monoclinic GaZr4P2Se4 (P2/m, #10) by r²SCAN -> magnetic moment 0.00 μB per formula unit
tetragonal LaTe2 (P4/nmm, #129) by r²SCAN -> net magnetic moment 0.00 μB/formula unit